Calculated properties

In4CoCa (space group Cmcm, no. 63) by r²SCAN -> unit cell volume 547.7 Å³, number of formula units Z 4